DFT results

Compound, Symmetry, Method, Density [g/cm³]
NbVO4, "C2, no. 5", r²SCAN+U, 4.70